compound, space group, method, result
AlInP2(112) [P-4m2] [zincblende (110)] with a MgAl2O4(110) [Fd-3m] overlayer, -, r2SCAN+rVV10 with HSE06 band edges, ΔEv (MgAl2O4 relative to AlInP2) -3.30 eV; ΔEc (MgAl2O4 relative to AlInP2) 1.78 eV
ScPSe2S2, P-1, r2SCAN+rVV10, computed band gap 1.55 eV
Ga4 La3 Rh2, #12, DFT-r2SCAN, CIE 1976 lightness 77; CIE 1976 a* coordinate 2; yellowness (b*) 3; colour coordinate C* (CIELAB) 4
Ca2 Mg6 Y1, #191, DFT-r2SCAN, calcium 3d density of states at the Fermi energy per eV per calcium atom 0.89; yttrium 4d density of states at the Fermi energy per eV per yttrium atom 1.84
Co3 Fe1 S4, #215, DFT-r2SCAN, "Co 3d PDOS per atom integrated over occupied states 7.6; cobalt 3d band centre (filled states only, Fermi level at zero) -2.72 eV; Fe 3d PDOS per atom integrated over occupied states 6.5; iron 3d band centre (filled states only, Fermi level at zero) -3.91 eV; S 3p PDOS per atom integrated over occupied states 4.7; sulfur 3p band centre (filled states only, Fermi level at zero) -4.62 eV"
Ga1 Ge1 La1 Rh2, #107, DFT-r2SCAN, absolute value of the nuclear quadrupole coupling constant of germanium 20.0 MHz; highest-frequency Ge NQR line 3.33 MHz
Al1 Bi2 Y5, #55, r2SCAN+rVV10, "Y 4d PDOS per atom integrated over occupied states 2.1; yttrium 4d band centre (filled states only, Fermi level at zero) -1.72 eV; Al 3p PDOS per atom integrated over occupied states 2.5; aluminum 3p band centre (filled states only, Fermi level at zero) -1.37 eV; Bi 6s PDOS per atom integrated over occupied states 1.6; bismuth 6s band centre (filled states only, Fermi level at zero) -11.47 eV"
B1 Co1 Ta4, #124, DFT-r2SCAN, absolute value of the nuclear quadrupole coupling constant of cobalt 3.19 MHz; highest-frequency Co NQR line 0.683 MHz; electric field gradient Vzz at B 1.20 ×10²¹ V/m²; B quadrupolar asymmetry parameter ηQ 0.00; absolute value of the nuclear quadrupole coupling constant of boron 1.18 MHz; highest-frequency B NQR line 0.590 MHz